Simulation summary

formula; symmetry; theory; result
KLi2P; Pmmn, #59; r2SCAN, harmonic; "lowest zone-center optical phonon frequency from r2SCAN (imaginary modes shown as negative) 78 cm-1; r2SCAN maximum zone-center phonon frequency without the nonanalytic correction 475 cm-1; minimum r2SCAN phonon frequency at cell-doubling zone-boundary points (negative if imaginary) 58 cm-1; largest imaginary phonon frequency (r2SCAN, given as negative, 0 if none) 0 cm-1; maximum phonon frequency (r2SCAN) 498 cm-1; average phonon frequency (r2SCAN) 247 cm-1"
LaHfSi4C2N5; Cmc21, #36; r2SCAN, harmonic; "lowest zone-center optical phonon frequency from r2SCAN (imaginary modes shown as negative) 33 cm-1; r2SCAN maximum zone-center phonon frequency without the nonanalytic correction 1001 cm-1; minimum r2SCAN phonon frequency at cell-doubling zone-boundary points (negative if imaginary) 57 cm-1; largest imaginary phonon frequency (r2SCAN, given as negative, 0 if none) 0 cm-1; maximum phonon frequency (r2SCAN) 1016 cm-1; average phonon frequency (r2SCAN) 508 cm-1"
BiAlO3; P212121; r2SCAN, harmonic; "lowest zone-center optical phonon frequency from r2SCAN (imaginary modes shown as negative) 69 cm-1; r2SCAN maximum zone-center phonon frequency without the nonanalytic correction 822 cm-1; minimum r2SCAN phonon frequency at cell-doubling zone-boundary points (negative if imaginary) 33 cm-1; largest imaginary phonon frequency (r2SCAN, given as negative, 0 if none) 0 cm-1; maximum phonon frequency (r2SCAN) 876 cm-1; average phonon frequency (r2SCAN) 374 cm-1"
K2MgCl4; I4/mmm, #139; r2SCAN+rVV10, harmonic; "lowest zone-center optical phonon frequency from r2SCAN (imaginary modes shown as negative) 69 cm-1; r2SCAN maximum zone-center phonon frequency without the nonanalytic correction 326 cm-1; minimum r2SCAN phonon frequency at cell-doubling zone-boundary points (negative if imaginary) -25 cm-1; largest imaginary phonon frequency (r2SCAN, given as negative, 0 if none) -25 cm-1; maximum phonon frequency (r2SCAN) 369 cm-1"
BaBi2Ta2O9; Fmm2; r2SCAN, harmonic; "lowest zone-center optical phonon frequency from r2SCAN (imaginary modes shown as negative) 7 cm-1; r2SCAN maximum zone-center phonon frequency without the nonanalytic correction 907 cm-1; minimum r2SCAN phonon frequency at cell-doubling zone-boundary points (negative if imaginary) 23 cm-1; largest imaginary phonon frequency (r2SCAN, given as negative, 0 if none) 0 cm-1; maximum phonon frequency (r2SCAN) 907 cm-1; average phonon frequency (r2SCAN) 309 cm-1"
Ti7Co16Ge8Bi; Fm-3m, #225; r2SCAN, harmonic; "lowest zone-center optical phonon frequency from r2SCAN (imaginary modes shown as negative) 101 cm-1; r2SCAN maximum zone-center phonon frequency without the nonanalytic correction 307 cm-1; minimum r2SCAN phonon frequency at cell-doubling zone-boundary points (negative if imaginary) 68 cm-1; largest imaginary phonon frequency (r2SCAN, given as negative, 0 if none) 0 cm-1; maximum phonon frequency (r2SCAN) 308 cm-1; average phonon frequency (r2SCAN) 199 cm-1"